| Crystal | Symmetry | Case | Theory | Result |
|---|---|---|---|---|
| Al6VZr | P4/mmm | - | DFT-r2SCAN | field gradient Vzz (Zr) -2.23 ×10²¹ V/m²; field gradient's asymmetry (Zr) 0.00; quadrupole coupling size (Zr) 9.48 MHz; highest NQR line (Zr) 2.84 MHz; field gradient Vzz (V) -4.95 ×10²¹ V/m²; field gradient's asymmetry (V) 0.00 |
| CaMg3O4 | Imm2 | (010) surface | DFT-r2SCAN | surface energy 0.80 J/m2 |